Q: What does HSEsol give for a Sc substitutional on In in Pt-In compound PtIn2 (Fm-3m) (1 of 16 replaced)?
A: The density of states within about 0.4 eV of the Fermi energy is 0.368 states/eV per atom.

Task: estimate the N12 result for zinc tin arsenide (Zn2SnAs3) (Cc).
Answer: density of states within about 0.4 eV of the Fermi energy 0.415 states/eV per atom

Q: What does GGA-PBEsol give for a Ga substitutional on Zn in Sr-Zn compound Sr4Zn (Pm-3m) (1 of 8 replaced)?
A: The density of states within about 0.4 eV of the Fermi energy is 1.327 states/eV per atom.

Q: What does GGA-PBEsol give for the Au-Ag-Ga compound Au4AgGa (P2/m)?
A: The density of states within about 0.4 eV of the Fermi energy is 0.304 states/eV per atom.

Q: What does HSE give for the neutral O interstitial in Ag-Cu compound Ag7Cu (I4/mmm) (supercell of 32 atoms)?
A: The density of states within about 0.4 eV of the Fermi energy is 0.228 states/eV per atom.

Task: estimate the optB88-vdW result for a neutral missing La atom in lanthanum yttrium sulfide (LaYS2) (R-3m) (supercell of 28 atoms).
Answer: density of states within about 0.4 eV of the Fermi energy 0.456 states/eV per atom

Task: estimate the LDA result for a Pt substitutional on Al in purple plague (AuAl2) (Fm-3m) (1 of 16 replaced).
Answer: density of states within about 0.4 eV of the Fermi energy 0.341 states/eV per atom

Task: estimate the HSE result for the Fe-Pt-Ni compound FePt2Ni (P4/mmm).
Answer: density of states within about 0.4 eV of the Fermi energy 0.315 states/eV per atom, spin polarisation of the electronic states near the Fermi level -45.40 % and highest spin moment of any atom 3.712 μ_B

Q: What does optB86b-vdW give for Hf2Zr6AsP7 (P4/mmm) (far pair)?
A: The density of states within about 0.4 eV of the Fermi energy is 0.457 states/eV per atom.

Q: What does GAM give for a S substitutional on As in In4AsSb3 (P-1) (1 of 4 replaced)?
A: The density of states within about 0.4 eV of the Fermi energy is 0.531 states/eV per atom.

Q: What does HSE give for a neutral missing N atom (next to 3 Y and 3 Zr) in yttrium zirconium nitride (Y2Zr2N3) (P-1) (supercell of 35 atoms)?
A: The density of states within about 0.4 eV of the Fermi energy is 0.341 states/eV per atom.

Task: estimate the r2SCAN+SOC result for a Cu substitutional on Au in Mg-Rh-Au compound Mg2RhAu (P4/mmm) (1 of 8 replaced).
Answer: density of states within about 0.4 eV of the Fermi energy 0.278 states/eV per atom